Computed values

We ran BEEF-vdW on Ag8GeS6 in Pna21 (remark: it relaxed far from the starting structure) and found that its conventional cell volume (60 atoms) is 1297 Å³ and its volume per atom is 21.62 Å³.
When Mg3Cd in P63/mmc is calculated with r²SCAN+D4, the conventional cell volume is 169.4 Å³ and the number of formula units Z is 2.
We ran SevenNet-0 (machine-learned potential) on RhY$_2$ in Fm$\bar{3}$m and found that its conventional cell volume (Z = 4) is 320.3 Å³.
When Gd2Be2O5 in C2/c is calculated with PBE, the conventional cell volume is 387.0 Å³ and the number of atoms in the cell is 36.
We ran PET-OMAD-S (machine-learned potential) on InCdPTe in R3m and found that its conventional cell volume (hexagonal axes) is 353.0 Å³ and its number of formula units Z is 3.
When ZnCo2O4 in Fd-3m is calculated with r²SCAN+U, the conventional cell volume is 525.3 Å³, the number of atoms in the cell is 56 and the volume per atom is 9.380 Å³.
When ZnGaHf in Imma is calculated with HSE06, the conventional cell volume (12 atoms) is 199.3 Å³ and the volume per atom is 16.61 Å³.
We ran r²SCAN+rVV10 on Cu2TiTe3 in C2/m and found that its conventional cell volume (24 atoms) is 555.4 Å³ and its volume per atom is 23.14 Å³.